Q: What does the Wannier-Mott model (on r2SCAN's masses and permittivity) give for rhombohedral Cu2Ra5As2F6 [R-3m, rhombohedral]?
A: The excitonic binding energy E_B from the Mott–Wannier model is 0.054 eV and the Wannier-Mott exciton radius is 24.5 Å.

Task: estimate the the Wannier-Mott model (on r2SCAN's masses and permittivity) result for rhombohedral Sr2Na2O3 [R-3m, rhombohedral].
Answer: excitonic binding energy E_B from the Mott–Wannier model 0.438 eV and Wannier-Mott exciton radius 5.1 Å

Task: estimate the the Wannier-Mott model (on r2SCAN's masses and permittivity) result for triclinic RhInAg2F8 [P-1, triclinic].
Answer: excitonic binding energy E_B from the Mott–Wannier model 0.621 eV and Wannier-Mott exciton radius 3.7 Å